Calculated properties

| compound | symmetry | functional | result |
|---|---|---|---|
| ScYAl2N4 | Pm | GGA-PBEsol | volume of the conventional unit cell 105.1 Å³; number of atoms in the cell 8 |
| In2B2N3As | R3m, rhombohedral | PET-OMAD-S (machine-learned potential) | unit cell volume (hexagonal axes) 305.4 Å³; number of atoms in the cell 24; volume per atom 12.72 Å³ |
| Y2Pt3PdSn2 | P3m1, trigonal | N12 | volume of the unit cell (8 atoms) 158.0 Å³ |
| Au2Bi | Fd-3m, cubic | r2SCAN+rVV10 | unit cell volume (24 atoms) 508.1 Å³ |
| Pd6GeSi2 | P-6 | r²SCAN | unit-cell volume 130.3 Å³; number of formula units Z 1 |
| CdCN3H6Br3 | C2/c, monoclinic | r2SCAN+rVV10 | unit cell volume (Z = 4) 833.8 Å³ |
| UWC2 | Pnma, orthorhombic | r²SCAN | volume of the unit cell 202.9 Å³; number of atoms in the cell 16; volume per atom 12.68 Å³ |
| AgCu2InF8 | I-4 | r²SCAN | volume of the conventional unit cell (Z = 2) 300.2 Å³ |